Ti4Rh3Ir (P4/mmm) | r²SCAN | imaginary part of the dielectric constant due to interband transitions at 3 eV 22 | imaginary part of the dielectric constant due to interband transitions at 5 eV 13
LaCeF₆ (No. 38) | r²SCAN+U shifted to the HSE06 gap | refractive index for 589 nm light polarised parallel to the a-axis 1.60 | refractive index at 589 nm for light polarized along b 1.60 | refractive index along the c axis at 589 nm 1.59
Cu₃TaTe₄ (No. 215), Taᵢ center | r²SCAN+rVV10 with HSE06 band edges | zero-phonon line for hole capture in charge state 0 1.13 eV | lattice relaxation energy for hole capture by the 0 charge state 0.04 eV | PL peak position for radiative hole capture by the 0 charge state 1.09 eV | photoluminescence linewidth at room temperature for recombination of a valence-band hole with the defect in charge state 0 0.11 eV
Y3PdAl3Si2 (P-62m) | r²SCAN | average volume per atom 19 Å³ per atom
Cs₅KF₆ (No. 12) | r²SCAN | hole effective mass along a direction 2° from [101̄] 1.6 m_0 | m_h* (∥ b) 6.8 m_0 | hole effective mass along a direction 2° from [101] 6.9 m_0
Co2RuIr9 (P4/mmm), 193Ir Mössbauer spectrum | r²SCAN | site-averaged isomer shift δ_IS (rel. to Ir metal) 0.42 mm/s
Mg6TiO8 (Fm-3m), N on O's site, site 24e at 0.23 0 0, in the growth that favours it most | r²SCAN with HSE06 band edges | defect formation energy E^f for a mid-gap Fermi level 2.44 eV
Ti2Pd2Ag (P4/mbm), (100) surface, 14.8 Å film | GGA-PBEsol | workfunction 4.0 eV